Computed values

* InAlAsSb [R3m]: PET-OMat-S (machine-learned potential) conventional cell volume (hexagonal axes) 716.6 Å³, number of formula units Z 6, volume per atom 29.86 Å³
* ZrMoCu6 [Pmm2]: MACE-MPA-0 (machine-learned potential) volume of the unit cell 109.9 Å³, number of formula units Z 1
* CuMg2GaSe4 [I-42m]: r2SCAN+rVV10 unit cell volume 379.8 Å³, number of formula units Z 2
* SrCuSeF [P4/nmm]: DFT-PBEsol unit-cell volume (Z = 2) 141.2 Å³
* Ta2Nb2CN2 [F222]: MACE-MPA-0 (machine-learned potential) unit cell volume 338.0 Å³, number of atoms in the cell 28
* Zr2HfC3 [I4/mmm]: DFT-PBEsol volume of the conventional unit cell 150.8 Å³, number of atoms in the cell 12
* GaAl2As3 [C222_1]: GFN1-xTB (tight binding) cell volume V (24 atoms) 538.3 Å³
* ordered FeCoSi0.5Ge0.5 [Pmn2_1]: DFT (r2SCAN) unit cell volume 138.6 Å³, number of atoms in the cell 12
* AcRhPbO [P4/nmm]: DFT (r2SCAN) unit cell volume 178.3 Å³, number of atoms in the cell 8
* Hg4S2SeTe [Cm]: Stillinger-Weber (force field) cell volume V 444.8 Å³, number of formula units Z 2, volume per atom 27.80 Å³
* Cu2In3Sn2 [C2/m]: PET-MAD-S 1.6 (machine-learned potential) unit-cell volume (14 atoms) 301.2 Å³
* Ta6NbRu [I4/mmm]: DFT (r2SCAN) unit cell volume (Z = 2) 276.6 Å³, volume per atom 17.29 Å³
* Fe3Zn4 [P6_3/m]: DFT (r2SCAN) volume of the conventional unit cell (14 atoms) 179.2 Å³
* Sr6Te3S2Se [C2]: MACE-MPA-0 (machine-learned potential) conventional cell volume (24 atoms) 802.7 Å³, volume per atom 33.45 Å³
* Cs4Rb4ZnHgBi4 [C2/m]: hybrid DFT (HSE06) unit cell volume 1543 Å³, number of formula units Z 2
* fcc W: rSCAN conventional cell volume 64.73 Å³, number of atoms in the cell 4
* AgIn [P4/mmm]: DFT (LDA) volume of the unit cell (2 atoms) 38.12 Å³
* Sc3Co7Zn2 [R-3m]: DFT (r2SCAN) unit cell volume (hexagonal axes, Z = 3) 496.4 Å³, volume per atom 13.79 Å³
* Ti2PtPdSi2 [Pmn2_1]: DFT-PBEsol cell volume V (12 atoms) 173.9 Å³, volume per atom 14.49 Å³
* Ti2MoPdCd [I4mm]: DFT (r2SCAN) unit cell volume 165.0 Å³, number of formula units Z 2
* Y6ZnIn [I4/mmm]: DFT (r2SCAN) cell volume V 464.8 Å³, number of formula units Z 2
* K2CeAu2Se4 [C2/m]: r2SCAN+rVV10 conventional cell volume 469.3 Å³, number of atoms in the cell 18, volume per atom 26.07 Å³
* wurtzite GaN [P63mc]: DFT (r2SCAN) unit cell volume 45.68 Å³, number of formula units Z 2
* Ta3Nb2Ag [P4/mmm]: DFT-PBEsol unit-cell volume (6 atoms) 105.1 Å³